Computed values

* Ho5Ir2O12 [C2/m, no. 12]: HSE (remark: 4f moments left out) size of the largest magnetic moment inside any iridium atomic sphere 0.69 μB, size of the largest magnetic moment inside any oxygen atomic sphere 0.15 μB